Computed values

crystal; space group; theory; width of hyperbolic range [eV]; mean interband ε2 from 800 to 2500 nm
Ni2CuAl; I4/mmm; r²SCAN; 0.00; 25